According to WC, Ag2BiScSe4 (Amm2, orthorhombic) has a unit-cell volume of 432.7 Å³ and a number of atoms in the cell of 16.